1. Cr4N [No. 221]: SevenNet-0 (machine-learned potential) unit cell volume 54.64 Å³, number of formula units Z 1
2. Ca2SSe [No. 166]: PET-MAD-S 1.6 (machine-learned potential) unit cell volume (hexagonal axes) 592.5 Å³, number of formula units Z 6, volume per atom 24.69 Å³
3. As2SbTe3 [P-3m1]: rev-vdW-DF2 unit cell volume 342.3 Å³, number of formula units Z 2
4. Y2ScAl2In3N8 [Cmm2]: DFT-PBE unit cell volume 394.6 Å³, number of atoms in the cell 32
5. RbBe4As3 [No. 123]: DFT-r2SCAN volume of the unit cell (8 atoms) 144.5 Å³
6. Ti4RuAu [No. 123]: PET-OMat-S (machine-learned potential) volume of the conventional unit cell 97.80 Å³, number of atoms in the cell 6
7. AuLi2Zn [F-43m]: LAK unit cell volume 243.2 Å³, number of atoms in the cell 16, volume per atom 15.20 Å³
8. zinc-blende BN: PET-OMat-S (machine-learned potential) volume of the unit cell (8 atoms) 47.55 Å³, volume per atom 5.944 Å³
9. TiN: DFT-PBE cell volume V 76.71 Å³, number of formula units Z 4
10. Ga2SbBi [No. 160]: PET-MAD-S 1.6 (machine-learned potential) unit cell volume (hexagonal axes, 12 atoms) 366.4 Å³
11. Pb2ZrTiO6 [No. 160]: MACE-MPA-0 (machine-learned potential) unit cell volume (hexagonal axes) 421.7 Å³, number of atoms in the cell 30
12. HgGaF5 [Immm]: DFT-PBEsol volume of the conventional unit cell 209.4 Å³, number of atoms in the cell 14, volume per atom 14.95 Å³
13. Sr5As2O2 [Pbam]: DFT-r2SCAN unit cell volume 458.6 Å³, number of atoms in the cell 18
14. Pb2SiO5 [C2/c]: r2SCAN+rVV10 volume of the unit cell 441.3 Å³, number of formula units Z 4
15. In3Al2P5 [No. 160]: DFT-PBEsol conventional cell volume (hexagonal axes, 30 atoms) 700.3 Å³, volume per atom 23.34 Å³
16. Y2Ni2SiTe [R3m]: DFT (LDA) volume of the conventional unit cell (hexagonal axes) 338.9 Å³, number of formula units Z 3, volume per atom 18.83 Å³
17. In7As5Sb2 [No. 119]: GFN1-xTB (tight binding) unit cell volume 839.3 Å³, number of atoms in the cell 28
18. CsHgAs [No. 12]: DFT-r2SCAN cell volume V (Z = 4) 453.8 Å³
19. Cs3USe4 [P2/c]: r2SCAN+rVV10 unit cell volume (16 atoms) 614.6 Å³, volume per atom 38.41 Å³
20. epsilon-InSe [No. 187]: rev-vdW-DF2 volume of the unit cell (Z = 4) 239.0 Å³
21. ZrTiS4 [No. 11]: DFT-PBE cell volume (12 atoms) 230.2 Å³
22. Cd4SiGe3P4As4 [No. 1]: DFT-PBEsol conventional cell volume 371.6 Å³, number of formula units Z 1
23. Ca2ZrTiO6 [No. 123]: MACE-MPA-0 (machine-learned potential) unit cell volume 130.7 Å³, number of atoms in the cell 10
24. Rb2NaRhF6 [No. 225]: B1WC unit cell volume 604.3 Å³, number of atoms in the cell 40
25. InAlSe3 [No. 9]: DFT-PBEsol cell volume (Z = 4) 530.4 Å³
26. Ir2Te3 [No. 60]: PET-OMAD-S+D3(BJ) (machine-learned potential) unit cell volume 432.8 Å³, number of atoms in the cell 20
27. Zr5Al3 [No. 140]: DFT-r2SCAN conventional cell volume (Z = 4) 663.4 Å³, volume per atom 20.73 Å³
28. Nb2W2RuC5 [No. 156]: rSCAN conventional cell volume (10 atoms) 107.1 Å³
29. Pb5Ge2S5Se2 [No. 160]: DFT-PBEsol cell volume (hexagonal axes) 1027 Å³, number of atoms in the cell 42, volume per atom 24.46 Å³
30. pyrite-type NiS2: DFT-r2SCAN unit cell volume 174.9 Å³, number of formula units Z 4
31. SiCl2 [Pnma]: SCAN+rVV10 unit-cell volume (Z = 4) 322.3 Å³, volume per atom 26.85 Å³
32. Li2ZrWO6 [No. 146]: DFT-PBE unit cell volume (hexagonal axes) 331.5 Å³, number of atoms in the cell 30